- silver bismuth telluride (AgBiTe2) in Fd-3m, cubic: r²SCAN+rVV10 total magnetic moment per formula unit 0.00 μB
- chalcopyrite silver gallium sulfide: r2SCAN meta-GGA total magnetic moment per formula unit 0.00 μB
- RaRhF6 in R-3m, rhombohedral: r2SCAN meta-GGA total magnetic moment per formula unit 1.00 μB
- Th7Se8 in Fm-3m: r²SCAN+rVV10 total magnetic moment per formula unit 0.00 μB
- ZrTi2Co in P4/mmm: r2SCAN meta-GGA (remark: the magnetic order is undecided) total magnetic moment per formula unit 0.97 μB
- Cd2NiC10N4O8H14Cl4 in P-1, triclinic: DSH (remark: doubtful: the run may have ended in a false, metastable or unconverged electronic or spin state) total magnetic moment per formula unit 0.00 μB
- KInSnS4 in P2/m, monoclinic: r²SCAN+rVV10 total magnetic moment per formula unit 0.00 μB
- CaOs2O6 in P-31m, trigonal: r2SCAN meta-GGA total magnetic moment per formula unit 0.00 μB
- Heusler Pd2MnSn: MS2 total magnetic moment per formula unit 4.31 μB
- ZnGa2SiO6 in P21/c: r2SCAN meta-GGA total magnetic moment per formula unit 0.00 μB
- MnFeIn2O6 in P2_1/c, monoclinic: r2SCAN meta-GGA total magnetic moment per formula unit 0.00 μB
- La2NiS4 in I4/mmm: GGA-PBE (remark: another spin order may be lower) total magnetic moment per formula unit 1.01 μB
- Ba2LaFeO6 in Fm-3m, cubic: HSE06 hybrid DFT (remark: not the ground state) total magnetic moment per formula unit 3.0 μB
- V5B2C2 in P63/mmc: GGA-PBE total magnetic moment per formula unit 0.00 μB
- CuInZrSe2S in Pnma, orthorhombic: r²SCAN+rVV10 total magnetic moment per formula unit 0.00 μB
- Mn4GeS8 in F-43m, cubic: RPBE total magnetic moment per formula unit 3.90 μB